First-principles data

Formula, Space group, Functional, Volume of the unit cell (Z = 4) [Å³]
Ba3WS6, Fm-3m, PET-MAD-S 1.6 (machine-learned potential), 1158